We ran revTPSS on Zr₂FeCo₃ (R-3m) and found that its maximum local moment m_max is 2.00 μ_B, its magnetization is 0.45 T, its absolute DOS spin polarization at EF is 30 % and its energy by which FM order is favored over the best competing order is 9 meV per magnetic atom.